DFT results

Calculations on the O 1s XPS peak of wolframite-type magnesium tungstate [P2/c, No. 13] (reference: IrO2, in space group 136) with r²SCAN yield an E$_B$ referred to the valence-band maximum (VBM) of 528.10 eV, a core-electron binding energy shift (ΔCEBE) of -1.90 eV, an initial-state core-level shift of -3.47 eV and a final-state screening contribution to the chemical shift of 1.57 eV.